DFT results

* rhombohedral Pb$_3$Si$_4$Ge$_7$ (space group R3m): DFT (r2SCAN) volume of the unit cell (hexagonal axes, 42 atoms) 1070 Å³, volume per atom 25.48 Å³
* cubic SrH$_2$ (space group Fm$\bar{3}$m): DFT (r2SCAN) volume of the unit cell (Z = 4) 201.2 Å³
* WOsB2 (space group Amm2): DFT (r2SCAN) volume of the unit cell 81.20 Å³, number of atoms in the cell 8
* tetragonal Pb$_2$HfCaO$_6$ (space group P4mm): SevenNet-l3i5 (machine-learned potential) volume of the unit cell 152.1 Å³, number of formula units Z 1
* Fe4B3 (space group C2/c): SevenNet-l3i5 (machine-learned potential) volume of the unit cell 240.6 Å³, number of formula units Z 4, volume per atom 8.592 Å³
* trigonal Mg$_2$BaN$_2$ (space group P$\bar{3}$m1): r2SCAN+rVV10 volume of the unit cell (Z = 1) 77.85 Å³
* monoclinic Zr$_3$Si$_3$N$_8$ (space group C2): DFT-PBEsol volume of the unit cell 329.2 Å³, number of atoms in the cell 28
* AgMnMo2O8 (space group P2/c): PBE+U volume of the unit cell (24 atoms) 296.9 Å³
* L10 AuPd (space group P4/mmm): DFT-PBE volume of the unit cell 33.15 Å³, number of atoms in the cell 2, volume per atom 16.58 Å³
* Zr6Co16Si7 (space group Fm-3m): DFT (r2SCAN) volume of the unit cell 1472 Å³, number of atoms in the cell 116, volume per atom 12.69 Å³
* Ga (space group Cmce): DFT-PBE volume of the unit cell 162.0 Å³, number of atoms in the cell 8
* cubic HgY (space group Pm$\bar{3}$m): PET-OMat-S (machine-learned potential) volume of the unit cell 51.70 Å³, number of atoms in the cell 2, volume per atom 25.85 Å³